Calculated properties

Within DFT-PBEsol, a neutral phosphorus-on-palladium antisite in PdMoP2 (#194) (32-atom supercell, elemental reference states) is found to have an energy of formation of 2.16 eV.

A neutral vacant potassium site in KCu2TaSe4 (#6) (32-atom supercell, elemental reference states) was studied in DFT-PBEsol, where its energy of formation equals 2.88 eV.